| compound | symmetry | case | functional | remark | result |
|---|---|---|---|---|---|
| Nb₂RuPtSn₂(001) slab | I4̄2d | terminated by Nb₂Sn₂ over RuPt, from the bulk band edges | HSE06 | - | surface EA 3.73 eV |
| VAl₂ | I4₁/amd | - | r2SCAN | - | average Bader volume per V atom 14.7 Å3; average Bader volume per Al atom 14.2 Å3 |
| SrAgSn₄ | P2₁/m | - | r2SCAN | - | bare plasma frequency ω_pl 4.69 eV; Fermi-surface rms average of v_F 7.72 ×10⁵ m/s; ρ_0 × λ 18.2 ×10⁻¹⁶ Ω m²; plasma frequency along the direction where it is lowest 4.61 eV; plasma frequency along the direction where it is highest 4.86 eV; electrical resistivity times electron mean free path (ρ·λ) for transport along the best axis 17.6 ×10⁻¹⁶ Ω m² |
| NiFeN | P4/mmm | - | r2SCAN | - | D_calc 7.31 g/cc; E_hull (compound itself excluded from the hull) 97 meV atom⁻¹; cohesive energy 4.73 eV atom⁻¹; N(E_F) 0.58 per eV per atom |
| YThPd₂ | Amm2 | - | r2SCAN | - | unscreened intraband plasma energy 4.09 eV; lowest principal unscreened plasma frequency 3.68 eV; lowest bulk plasmon energy 12.14 eV; Q_LSP (−ε′/ε″) at 633 nm 0.01; solar absorptivity of the opaque material 43 %; visible light transmittance of a 10 nm film 31 % |
| CrB-type LaGa | - | - | r2SCAN | - | electronic density of states at the Fermi level N(E_F) 0.65 per eV per atom |
| Mg₃Ga₄Ge₂ | P6̄2m | - | r2SCAN | - | resistivity–mean free path product along the worst axis 13.9 ×10⁻¹⁶ Ω m² |
| Cu(001) on BN(0001) (layered boron nitride structure) | - | - | r2SCAN+rVV10 with HSE06 band edges | - | E_c − E_F at the interface 3.00 eV |
| RbYTe₂ | P3̄m1 | - | MACE-MPA-0 (machine-learned potential) | - | volume per atom 38.5 Å³/atom |
| K₂Ce(PO₄)₂ | P2₁/c | - | r2SCAN | - | elastic modulus c11 86.8 GPa; elastic modulus c12 40.8 GPa; elastic modulus c13 27.5 GPa; elastic modulus c22 140 GPa; elastic modulus c23 27.8 GPa; elastic modulus c33 105 GPa |
| Zn₄As₂IBr | I4̄ | - | r2SCAN | - | length of lattice vector a 5.930 Å; cell length c 11.89 Å; D_calc 4.908 g/cc; mean NN distance 2.477 Å |
| YScInN₃ | I4mm | - | PBEsol on HSE06 bands with spin–orbit coupling | doubtful | mean mobility of electrons over crystal directions at 300 K 154.2 cm²/Vs; electron mobility (⊥ c, 300 K) 230.6 cm²/Vs; mobility of electrons parallel to the c axis at T = 300 K 1.622 cm²/Vs; electron mobility μ_n (avg. in strained plane, T = 300 K) 230.6 cm²/Vs; μ_n (300 K, normal to strain plane) 1.622 cm²/Vs; Tr(μ_h)/3 at T = 300 K 97.03 cm²/Vs |